[DFT-PBEsol] CdZr4N6 (C2/m): volume of the unit cell (Z = 2) = 288.6 Å³, volume per atom = 13.12 Å³
[hybrid DFT (HSE06)] CaNbO3F (Pna21): volume of the unit cell = 311.0 Å³, number of atoms in the cell = 24
[DFT (r2SCAN)] Li3Cu5S5 (P3m1): volume of the unit cell (Z = 1) = 200.5 Å³
[r2SCAN+rVV10] SiB2O5 (R32): volume of the unit cell (hexagonal axes, 72 atoms) = 1037 Å³
[BEEF-vdW] SrRuFeGe2 (F222): volume of the unit cell (Z = 4) = 382.6 Å³
[DFT (LDA)] scheelite-type barium tungsten oxide (I41/a): volume of the unit cell (Z = 4) = 377.5 Å³
[r2SCAN+U] Li3Mg2Ni2IrO8 (Cmm2): volume of the unit cell (Z = 2) = 290.2 Å³
[r2SCAN+SOC] Ag2ZnGeTe4 (I-42m): volume of the unit cell (16 atoms) = 490.8 Å³
[vdW-DF3-opt2] MgCd2ZnTe4 (Pmm2): volume of the unit cell (8 atoms) = 265.1 Å³, volume per atom = 33.14 Å³
[DFT (r2SCAN)] La4Mg2CuCd (P4/mmm): volume of the unit cell (8 atoms) = 234.3 Å³
[vdW-DF] Sr2AgO4 (I4/mmm): volume of the unit cell = 222.2 Å³, number of formula units Z = 2
[hybrid DFT (HSE06)] HfRh (P21/m) (remark: doubtful): volume of the unit cell = 70.12 Å³, number of formula units Z = 2